| formula | symmetry | method | volume of the conventional unit cell [Å³] | number of atoms in the cell |
|---|---|---|---|---|
| Tl3Cu2Se3 | P3m1, trigonal | r2SCAN meta-GGA | 204.1 | 8 |